Calculated properties

NiV2O6 (space group C2/m, monoclinic) was studied in r2SCAN meta-GGA, where its G-modulus equals 29 GPa and its tensile modulus equals 70 GPa.

La4CuAg (space group P4/mmm, tetragonal) was studied in r2SCAN meta-GGA, where its G-modulus equals 20.0 GPa, its tensile modulus equals 51.2 GPa, its Poisson ratio (ν) equals 0.28, its theoretical density equals 6.65 g/cm3, its bulk modulus under hydrostatic loading equals 39.1 GPa and its universal anisotropy equals 0.16.

NbV3W (space group C2/m, monoclinic) was studied in r2SCAN meta-GGA, where its G-modulus equals 38.0 GPa, its tensile modulus equals 106 GPa, its Poisson ratio (ν) equals 0.39, its theoretical density equals 9.63 g/cm3, its bulk modulus under hydrostatic loading equals 168 GPa and its universal anisotropy equals 1.6.

Nb4MoBe2Si (space group I4/mcm) was studied in r2SCAN meta-GGA, where its G-modulus equals 112 GPa and its tensile modulus equals 283 GPa.

RuOs (space group P-6m2, hexagonal) was studied in r2SCAN meta-GGA, where its G-modulus equals 242 GPa and its tensile modulus equals 602 GPa.

Ir5Sn6Bi (space group I4mm) was studied in r2SCAN meta-GGA, where its G-modulus equals 67.2 GPa, its tensile modulus equals 175 GPa, its Poisson ratio (ν) equals 0.31, its theoretical density equals 12.8 g/cm3, its bulk modulus under hydrostatic loading equals 150 GPa and its universal anisotropy equals 0.24.

Li3Rh4AgCd4Sn4 (space group P-43m) was studied in r2SCAN+rVV10, where its G-modulus equals 36 GPa and its tensile modulus equals 98 GPa.

Within r2SCAN meta-GGA, W2Re3C5 (space group P-6m2, hexagonal) is found to have a G-modulus of 284 GPa and a tensile modulus of 696 GPa.

Ag6Si (space group P4/mmm, tetragonal) was studied in r2SCAN meta-GGA, where its G-modulus equals 25.4 GPa, its tensile modulus equals 70.1 GPa, its Poisson ratio (ν) equals 0.38, its theoretical density equals 9.04 g/cm3, its bulk modulus under hydrostatic loading equals 96.9 GPa and its universal anisotropy equals 0.65.

Within r2SCAN meta-GGA, Zr2CoCuGe2 (space group P3m1) is found to have a G-modulus of 87.9 GPa, a tensile modulus of 220 GPa, a Poisson ratio (ν) of 0.25, a theoretical density of 7.77 g/cm3, a bulk modulus under hydrostatic loading of 147 GPa and a universal anisotropy of 0.13.

AgInGeS4 (space group I-4, tetragonal) was studied in r2SCAN+rVV10, where its G-modulus equals 13.7 GPa, its tensile modulus equals 36.6 GPa, its Poisson ratio (ν) equals 0.33, its theoretical density equals 4.16 g/cm3, its bulk modulus under hydrostatic loading equals 35.9 GPa and its universal anisotropy equals 1.6.

Within r2SCAN meta-GGA, Ru3IrO8 (space group Immm, orthorhombic) is found to have a G-modulus of 108 GPa, a tensile modulus of 285 GPa, a Poisson ratio (ν) of 0.32, a theoretical density of 8.22 g/cm3, a bulk modulus under hydrostatic loading of 261 GPa and a universal anisotropy of 3.2.

Zr5As2Te4 (space group C2/m) was studied in r2SCAN meta-GGA, where its G-modulus equals 41 GPa and its tensile modulus equals 105 GPa.

CuScS2 (space group P3m1) was studied in r2SCAN meta-GGA, where its G-modulus equals 41 GPa and its tensile modulus equals 107 GPa.

orthorhombic YAlO3 was studied in r2SCAN meta-GGA, where its G-modulus equals 125 GPa, its tensile modulus equals 314 GPa, its Poisson ratio (ν) equals 0.25, its theoretical density equals 5.35 g/cm3, its bulk modulus under hydrostatic loading equals 209 GPa and its universal anisotropy equals 0.23. As measured, it has a density of 5.35 g/cm³ (orthorhombic perovskite) and a bulk modulus of 200.4 GPa.

Within r2SCAN+U, Sr3Mn2NbO9 (space group P-3m1, trigonal) is found to have a G-modulus of 107 GPa, a tensile modulus of 266 GPa, a Poisson ratio (ν) of 0.24, a theoretical density of 5.64 g/cm3, a bulk modulus under hydrostatic loading of 173 GPa and a universal anisotropy of 0.00.